Calculated properties

r²SCAN run on RbCu2H3 (No. 63) finished: ⟨q_Bader⟩(Rb) = 0.80 e, ⟨q_Bader⟩(Cu) = 0.22 e, ⟨q_Bader⟩(H) = -0.41 e
r2SCAN+rVV10 with HSE06 band edges run on V2O5 (vanadium(V) oxide) (No. 63), substitutional nitrogen impurity at the oxygen site, Wyckoff position 8f (0, 0.25, 0.57) finished: free-to-bound emission linewidth at 300 K (hole capture in charge state -1) = 0.58 eV
GGA-PBEsol run on Ag4CuIn5 (No. 156) finished: cell volume per atom = 19.6 Å^3/atom
r2SCAN+rVV10 run on AcCuSeO6 (No. 149) finished: maximum spin magnetic moment on a single atom = 1.014 μB
GGA-PBEsol run on Sc4Sb3S (No. 65) finished: cell volume per atom = 22.6 Å^3/atom
r2SCAN+rVV10 shifted to the HSE06 gap run on C8H12O4 (No. 2) finished: long-wavelength index of refraction = 1.62, ε_inf = 2.63, RI at 589 nm = 1.64, long-wavelength birefringence = 0.160, Δn(589 nm) = 0.168, Abbe number = 60
r²SCAN run on Ca2ZrTiGe2O10 (P-1), (110) surface finished: valence band maximum below the vacuum level = 6.84 eV
r2SCAN+rVV10 run on NiIrSe4 (P2/m) finished: ρλ figure of merit along the worst transport axis = 49.1 ×10⁻¹⁶ Ω m²
vdW-DF3-opt2 run on NbAu3 (No. 123) finished: density of states N(E) averaged over approximately E_F ± 0.2 eV = 0.570 states/eV per atom, ⟨v_F⟩ = 5.938 10⁵ m/s
r2SCAN+SOC run on Ti2Mo2SeTe7 (P3m1), P substituting for Te (site 2 of 7), 1 in 21 (remark: doubtful: it includes the strain energy of another functional's geometry) finished: substitutional energy = 0.52 eV
HSE run on Hf3Zr3PtPd (R-3), 2 + 2 superlattice finished: theoretical band gap = 0.00 eV
SevenNet-0 (machine-learned potential) run on WCrSi2C4 (No. 156) finished: G_VRH = 29.20 GPa, Young's modulus E in the Hill approximation = 83.74 GPa, stiffness matrix element C11 = 274.3 GPa, stiffness matrix element C12 = 136.5 GPa, stiffness matrix element C13 = 194.9 GPa, stiffness matrix element C33 = 351.7 GPa
HSE06 + spin-orbit coupling run on Li3RhH4 (No. 63), holes finished: S (300 K, doping 1e+18 cm⁻³) = 678 uV/K, S (300 K, doping 1e+19 cm⁻³) = 480 uV/K, S (300 K, doping 1e+20 cm⁻³) = 283 uV/K, S (300 K, doping 1e+21 cm⁻³) = 95 uV/K
HSE run on CaMn7O12 (No. 204) finished: largest sphere-integrated Mn moment magnitude = 3.43 μB
r2SCAN+rVV10 with HSE06 band edges run on Sn(100) on CaMoO4(112) finished: φ_Bn = 0.77 eV
r²SCAN run on Co5Ir (No. 12) finished: magnitude of the spin contribution to the cobalt magnetic moment in the presence of SOC = 2.09 μB, magnitude of the spin contribution to the iridium magnetic moment in the presence of SOC = 0.80 μB, net spin magnetic moment including spin–orbit interaction = 10.73 μB per formula unit
r2SCAN+rVV10 run on C3H6N10O2 (Pc) finished: electron DOS mass m_de = 11 mₑ, effective density of states at the conduction band edge at 300 K = 9.5e+20 cm^-3, spacing of the two lowest CBs = 0.00 eV, hole effective mass = 11 mₑ, hole DOS effective mass = 9.7 mₑ, N_v at 300 K = 7.6e+20 cm^-3
HSE run on Ge2Te3 (No. 148) finished: theoretical band gap = 1.87 eV
r2SCAN + spin-orbit coupling run on HgCdOSe (No. 29) (remark: The undoped crystal's own electrons and holes change the coefficient by 10 μV/K or more up to 10²⁰ per cm³ at 300 K, up to 10²¹ at 600 K and up to 10²¹ at 900 K, and the second set's often at heavier doping and lower temperature too. Those values, of which some even have their sign reversed, hang on the overlap, and on giving electrons and holes the same relaxation time. r2SCAN can close a real gap. HSE06 gives these bands a gap of 0.16 eV) finished: intrinsic electrical conductivity divided by the relaxation time at 300 K = 2.3 ×10¹⁸ per Ω m s, intrinsic electrical conductivity divided by the relaxation time at 600 K = 4.2 ×10¹⁸ per Ω m s, intrinsic electrical conductivity divided by the relaxation time at 900 K = 6.6 ×10¹⁸ per Ω m s
DD-RSH-CAM run on Ag3BiS3 (P21/c), S vacancy, site 4e at 0.44 0.66 0.6 (remark: further charges may be stable) finished: (+2/0) defect level above the top of the valence band = 0.77 eV, (+2/0) defect level below the bottom of the conduction band = 1.34 eV, (0/-2) defect level above the top of the valence band = 1.76 eV, (0/-2) defect level below the bottom of the conduction band = 0.35 eV
optB88-vdW run on Ti4ZnInC2 (P-6m2) finished: cell volume per atom = 14.5 Å^3/atom
r²SCAN run on ScZrAu2Ga2 (P-6m2) finished: second-order elastic constant C11 = 228 GPa, second-order elastic constant C12 = 99.9 GPa, second-order elastic constant C13 = 92.2 GPa, second-order elastic constant C33 = 129 GPa, second-order elastic constant C44 = 60.6 GPa
optPBE-vdW run on Ni2AuCuIn8 (No. 89) finished: density of states N(E) averaged over approximately E_F ± 0.4 eV = 0.466 states/eV per atom
HSE06+BSE run on Rb2NaInF6 (No. 87), biaxially strained by +1.2% in the (110) plane finished: binding energy E_bind of the lowest momentum-direct exciton = 2.155 eV, optical gap (lowest bright exciton) = 5.968 eV, refractive index n at 589 nm with electron-hole interaction = 1.518